{"compound": "Mn4Co8ZnIn3 intermetallic", "space_group": "No. 221", "system": "under biaxial strain of -1% in the (110) plane", "method": "GGA-PBEsol", "theoretical density [g cm⁻³]": 9.409, "⟨d_NN⟩ [Å]": 2.451, "distance from manganese to the closest atom in its first coordination shell [Å]": 2.457, "maximum first-shell Mn–neighbour separation r_max [Å]": 2.905, "strain along the (110) plane normal [%]": 0.731}
{"compound": "TaW2MoCo2 intermetallic", "space_group": "No. 42", "method": "r²SCAN", "theoretical density [g cm⁻³]": 14.81, "⟨d_NN⟩ [Å]": 2.495, "a-axis length [Å]": 4.793, "b-axis lattice constant [Å]": 8.451, "length of lattice vector c [Å]": 8.438, "average distance from the W site to its 15 nearest neighbors [Å]": 2.900}
{"compound": "Au3BS3", "space_group": "No. 164", "method": "r²SCAN+rVV10", "theoretical density [g cm⁻³]": 6.40, "decomposition energy (negative if stable) [meV per atom]": 127, "cohesive energy [eV/atom]": 3.94}
{"compound": "SrSn3S4", "space_group": "Pm-3m", "method": "r²SCAN+rVV10", "theoretical density [g cm⁻³]": 4.75, "cohesive energy [eV/atom]": 4.03, "N(E_F) [per eV per atom]": 0.009}
{"compound": "Ba3Pd4Tl4", "space_group": "Immm", "method": "r²SCAN", "theoretical density [g cm⁻³]": 9.37, "decomposition energy (negative if stable) [meV per atom]": 4, "cohesive energy [eV/atom]": 3.35, "N(E_F) [per eV per atom]": 0.46}
{"compound": "Mn2Sc2Se5 (manganese scandium selenide)", "space_group": "No. 139", "method": "r²SCAN+rVV10", "theoretical density [g cm⁻³]": 4.83, "decomposition energy (negative if stable) [meV per atom]": 248, "cohesive energy [eV/atom]": 4.47, "N(E_F) [per eV per atom]": 0.18}
{"compound": "smithite (AgAsS2)", "method": "r²SCAN", "theoretical density [g cm⁻³]": 4.78, "decomposition energy (negative if stable) [meV per atom]": 11, "cohesive energy [eV/atom]": 3.08, "experiment": "density = 4.926 g/cm³ (smithite, calculated from measured cell, X-ray)"}
{"compound": "Ti3CrC (titanium chromium carbide)", "space_group": "No. 221", "method": "r²SCAN", "theoretical density [g cm⁻³]": 4.65, "decomposition energy (negative if stable) [meV per atom]": 162, "cohesive energy [eV/atom]": 5.32, "N(E_F) [per eV per atom]": 0.62}
{"compound": "BaSrGa2Se5 (barium strontium gallium selenide)", "space_group": "No. 61", "method": "r²SCAN", "theoretical density [g cm⁻³]": 4.94, "decomposition energy (negative if stable) [meV per atom]": 34, "cohesive energy [eV/atom]": 3.95}
{"compound": "Zr2TiN4 (zirconium titanium nitride)", "space_group": "No. 62", "method": "r²SCAN", "theoretical density [g cm⁻³]": 5.98, "decomposition energy (negative if stable) [meV per atom]": 121, "cohesive energy [eV/atom]": 6.68}
{"compound": "IrPS", "space_group": "P213", "method": "r²SCAN+rVV10", "theoretical density [g cm⁻³]": 9.38, "decomposition energy (negative if stable) [meV per atom]": 14, "cohesive energy [eV/atom]": 5.62, "experiment": "IrPS (pyrite type): density = 9.4 g/cm³ (298 K, X-ray density)"}
{"compound": "glassy Ge–Se–S (48 at.% Ge, 15 at.% Se and 37 at.% S)", "method": "r²SCAN+rVV10", "remark": "a learned potential made the glass", "mass per unit volume [g cm⁻³]": 3.91}
{"compound": "Mn2As (manganese arsenide)", "space_group": "No. 129", "method": "GGA-PBEsol", "theoretical density [g cm⁻³]": 7.839, "⟨d_NN⟩ [Å]": 2.401, "a-axis length [Å]": 3.542, "length of lattice vector c [Å]": 6.240, "average distance from the As site to its 9 nearest neighbors [Å]": 2.480, "experiment": "a = 3.78, c = 6.25 Å (Cu2Sb type)"}
{"compound": "BiIn4Te3 (bismuth indium telluride)", "space_group": "No. 166", "method": "r²SCAN+rVV10", "theoretical density [g cm⁻³]": 7.34, "decomposition energy (negative if stable) [meV per atom]": 40, "cohesive energy [eV/atom]": 2.88, "N(E_F) [per eV per atom]": 0.31}
{"compound": "V3Zn2 intermetallic", "space_group": "No. 139", "method": "r²SCAN", "theoretical density [g cm⁻³]": 6.87}
{"compound": "TiGeO4", "space_group": "No. 13", "method": "r²SCAN", "theoretical density [g cm⁻³]": 5.27, "cohesive energy [eV/atom]": 5.86}
{"compound": "Mg2PdAu2 intermetallic", "space_group": "No. 12", "method": "r²SCAN", "remark": "elastically unstable", "theoretical density [g cm⁻³]": 10.9}
{"compound": "glassy HfBaON (30.5 at.% Hf, 11.3 at.% Ba, 29.7 at.% O and 28.5 at.% N)", "method": "r²SCAN+rVV10", "remark": "a learned potential made the glass", "mass per unit volume [g cm⁻³]": 8.20}
{"compound": "Na3LiWO5 (sodium lithium tungsten oxide)", "space_group": "No. 2", "method": "r²SCAN", "theoretical density [g cm⁻³]": 4.98, "decomposition energy (negative if stable) [meV per atom]": -2, "cohesive energy [eV/atom]": 4.93}
{"compound": "La4RuSn intermetallic", "space_group": "No. 15", "method": "r²SCAN", "theoretical density [g cm⁻³]": 6.77}
{"compound": "ScTiPt2 intermetallic", "space_group": "No. 8", "method": "r²SCAN", "theoretical density [g cm⁻³]": 11.65, "decomposition energy (negative if stable) [meV per atom]": 8, "cohesive energy [eV/atom]": 6.18, "N(E_F) [per eV per atom]": 0.34}
{"compound": "amorphous Zn41In38Sn21 oxide", "method": "r²SCAN+rVV10", "remark": "a learned potential made the glass", "density (d) [g cm⁻³]": 6.495, "elastic modulus [GPa]": 107.138, "average cation CN": 5.163, "mean nearest-neighbour bond distance [Å]": 2.081, "formation energy per atom (E_form) [eV/atom]": -1.700}
{"compound": "glassy aluminum silicon titanium barium oxide (Si/(Al+Si+Ti+Ba) = 0.35, Ti/(Al+Si+Ti+Ba) = 0.13, Ba/(Al+Si+Ti+Ba) = 0.07)", "method": "r²SCAN+rVV10", "remark": "a learned potential made the glass", "mass per unit volume [g cm⁻³]": 3.06}
{"compound": "Ta2Ni3Ge (tantalum nickel germanide)", "space_group": "No. 194", "method": "r²SCAN", "theoretical density [g cm⁻³]": 12.80, "decomposition energy (negative if stable) [meV per atom]": 27, "cohesive energy [eV/atom]": 5.99, "N(E_F) [per eV per atom]": 0.51}
{"compound": "Cu3WO5 (copper tungsten oxide)", "space_group": "No. 38", "method": "r²SCAN+U", "theoretical density [g cm⁻³]": 6.58, "decomposition energy (negative if stable) [meV per atom]": 73}
{"compound": "amorphous Fe40B30Co30", "method": "r²SCAN", "remark": "a learned potential made the glass", "mass per unit volume [g cm⁻³]": 7.53}
{"compound": "Hg6TeSe5", "space_group": "No. 1", "method": "GGA-PBEsol", "theoretical density [g cm⁻³]": 9.142, "⟨d_NN⟩ [Å]": 2.554, "a-axis length [Å]": 4.333, "b-axis lattice constant [Å]": 7.427, "length of lattice vector c [Å]": 10.62, "average distance from the Hg site to its 4 nearest neighbors [Å]": 2.805}
{"compound": "CaLa2Cu6 intermetallic", "space_group": "No. 191", "method": "r²SCAN", "theoretical density [g cm⁻³]": 6.36, "decomposition energy (negative if stable) [meV per atom]": 19, "cohesive energy [eV/atom]": 3.85, "N(E_F) [per eV per atom]": 0.60}
{"compound": "SrCrF6", "space_group": "R-3", "method": "r²SCAN", "theoretical density [g cm⁻³]": 3.518, "⟨d_NN⟩ [Å]": 1.902, "a-axis length [Å]": 5.303, "length of lattice vector c [Å]": 14.74, "average distance from the Sr site to its 6 nearest neighbors [Å]": 2.441}
{"compound": "I3F", "space_group": "Cmc21", "method": "HSE06+D3", "theoretical density [g cm⁻³]": 4.249, "⟨d_NN⟩ [Å]": 2.395, "a-axis length [Å]": 8.079, "b-axis lattice constant [Å]": 9.410, "length of lattice vector c [Å]": 8.219, "average first-shell bond length around the I site [Å]": 2.527}
{"compound": "La2LiSbO6", "space_group": "No. 14", "method": "r²SCAN", "theoretical density [g cm⁻³]": 6.48, "decomposition energy (negative if stable) [meV per atom]": -11, "cohesive energy [eV/atom]": 5.77}
{"compound": "Fe5Ag4", "space_group": "I4/mmm", "method": "r²SCAN", "theoretical density [g cm⁻³]": 8.93, "decomposition energy (negative if stable) [meV per atom]": 335, "cohesive energy [eV/atom]": 3.53, "N(E_F) [per eV per atom]": 0.60}